First-principles data

formula  symmetry  functional  result
KBa2BiI2  P-3m1, No. 164  r2SCAN+rVV10  conventional cell volume (Z = 1) 271.2 Å³
NiCo6Pt  P-6m2, No. 187  r2SCAN+rVV10  volume of the conventional unit cell 90.02 Å³; number of formula units Z 1
Bi2VO4  C2/m, No. 12  r2SCAN+U+rVV10  unit cell volume 2341 Å³; number of formula units Z 20
Tl5Te2Cl  I4/mcm, No. 140  r2SCAN+rVV10  volume of the conventional unit cell 1025 Å³; number of atoms in the cell 32
Zn4Te3Se  Pm-3m  GGA-PBE  unit cell volume (8 atoms) 185.9 Å³
Sb4S3Se3  Pmn21, No. 31  r2SCAN+D3(BJ)  unit cell volume (20 atoms) 521.9 Å³
GeSi2N4  I-42d, No. 122  MACE-MPA-0 (machine-learned potential)  volume of the unit cell (28 atoms) 290.5 Å³
SrYbGa4H4  P-3m1  r²SCAN  conventional cell volume 146.0 Å³; number of atoms in the cell 10
TiNi2Al3  P-3m1  SevenNet-l3i5 (machine-learned potential)  volume of the conventional unit cell 81.33 Å³; number of formula units Z 1
Ta2AlB  P63/mmc, No. 194  GGA-PBEsol  conventional cell volume 118.8 Å³; number of atoms in the cell 8; volume per atom 14.85 Å³
Rb2TiTeO6  R3, No. 146  r²SCAN  unit cell volume (hexagonal axes, Z = 3) 477.9 Å³; volume per atom 15.93 Å³
AlB2-type HfB2  P6/mmm, No. 191  GGA-PBEsol  conventional cell volume 29.19 Å³; number of atoms in the cell 3
Sr2HfZrO6  P4/m, No. 83  SevenNet-l3i5 (machine-learned potential)  unit cell volume 141.9 Å³; number of formula units Z 1
ZnF2  Fm-3m, No. 225  SevenNet-0 (machine-learned potential)  volume of the conventional unit cell 129.2 Å³; number of formula units Z 4
Ag8Ni  I4/mmm, No. 139  EAM (force field)  cell volume (Z = 2) 297.9 Å³; volume per atom 16.55 Å³
Li3Hf9N11  P2/m, No. 10  r²SCAN  volume of the conventional unit cell 511.1 Å³; number of atoms in the cell 46; volume per atom 11.11 Å³